DFT results

Calculations on C₁₈H₄Cl₄N₄S₄ (space group P1̄) (pressure: 0.5 GPa) with r²SCAN+D3(BJ) yield a calculated energy gap of 1.2 eV. With r²SCAN+rVV10, we obtain for AgInZrSe₃ (space group P2₁/m) a formation energy of -0.9 eV/atom. Calculations on zirconium disulfide (space group R3̄m) with rVV10 yield a lowest zone-centre optic mode frequency (negative when imaginary) of 138.9 cm-1. With r2SCAN, we obtain for V₆AlSn (space group Pm3̄) an optical reflectivity R at 450 nm of 54 %, an optical reflectivity R at 550 nm of 58 %, an optical reflectivity R at 633 nm of 55 % and an optical reflectivity R at 650 nm of 55 %.